compound, symmetry, functional, result
tetragonal SrAmVO4, I4mm, r²SCAN+U, nearest neighbours (V–O) 1.91 Å; nearest neighbours (Am–O) 2.35 Å; nearest neighbours (Sr–O) 2.41 Å
monoclinic NaNpF5, C2/c, DFT (r2SCAN), nearest neighbours (Np–F) 2.12 Å; nearest neighbours (Na–F) 2.20 Å
Ag2HgCdF8, F222, DFT (r2SCAN), nearest neighbours (Ag–F) 2.12 Å; nearest neighbours (Cd–F) 2.32 Å; nearest neighbours (Hg–F) 2.36 Å
orthorhombic ScZnGa2, Cmcm, DFT (r2SCAN), nearest neighbours (Ga–Ga) 2.54 Å; nearest neighbours (Zn–Ga) 2.59 Å; nearest neighbours (Sc–Ga) 2.85 Å
tetragonal Zr8Cu3Ag, P4/mmm, DFT (r2SCAN), nearest neighbours (Zr–Cu) 2.85 Å; nearest neighbours (Zr–Ag) 3.02 Å
W2Mn5AlB2, P4/mbm, DFT (r2SCAN), nearest neighbours (Mn–B) 2.12 Å; nearest neighbours (W–B) 2.45 Å; nearest neighbours (Mn–Al) 2.50 Å
tetragonal Ti2NiIr2CuGa2, P-4m2, DFT (r2SCAN), nearest neighbours (Ir–Ga) 2.61 Å; nearest neighbours (Ni–Ga) 2.61 Å; nearest neighbours (Ti–Ir) 2.61 Å; nearest neighbours (Ti–Ni) 2.61 Å; nearest neighbours (Cu–Ga) 2.62 Å
MgZn2Te3, Cc, r²SCAN+rVV10, nearest neighbours (Zn–Te) 2.63 Å; nearest neighbours (Mg–Te) 2.76 Å
tetragonal Ni5B3, I4/mcm, DFT (r2SCAN), nearest neighbours (B–B) 1.79 Å; nearest neighbours (Ni–B) 2.05 Å
triclinic C10H10N4PtS4, P-1, r²SCAN+rVV10, nearest neighbours (C–H) 1.09 Å; nearest neighbours (C–N) 1.16 Å; nearest neighbours (C–C) 1.38 Å; nearest neighbours (C–S) 1.69 Å; nearest neighbours (Pt–S) 2.27 Å
trigonal RbPmMo2O8, P-3m1, DFT (r2SCAN), nearest neighbours (Mo–O) 1.72 Å; nearest neighbours (Pm–O) 2.33 Å; nearest neighbours (Rb–O) 3.03 Å
monoclinic La2AgP2O, C2/m, DFT (r2SCAN), nearest neighbours (P–P) 2.21 Å; nearest neighbours (La–O) 2.41 Å; nearest neighbours (Ag–P) 2.47 Å
cubic YCu3O4, Pm-3n, DFT (r2SCAN), nearest neighbours (Cu–O) 1.98 Å; nearest neighbours (Y–O) 2.42 Å
hexagonal MgGaAl, P-6m2, DFT (r2SCAN), nearest neighbours (Ga–Al) 2.63 Å; nearest neighbours (Mg–Mg) 3.03 Å
tetragonal Zr2PdZn, I4/mmm, DFT (r2SCAN), nearest neighbours (Zr–Pd) 2.93 Å; nearest neighbours (Zr–Zn) 2.93 Å
Sr3MoO6, R-3, DFT (r2SCAN), nearest neighbours (Mo–O) 1.93 Å; nearest neighbours (Sr–O) 2.46 Å